Simulation summary

According to r2SCAN, LiPtCuSi (No. 216) has a unit cell volume (Z = 4) of 204.0 Å³.
According to OFR2, ordered W0.5Mo0.5Pt (No. 123) has a unit cell volume of 60.29 Å³, a number of atoms in the cell of 4 and a volume per atom of 15.07 Å³.
At the PET-OMat-S (machine-learned potential) level, Al4PSb3 (No. 38) shows a unit cell volume of 442.6 Å³, a number of formula units Z of 2 and a volume per atom of 27.66 Å³.
According to HSE06, KAsS2 (No. 164) has a unit cell volume of 91.80 Å³ and a number of formula units Z of 1.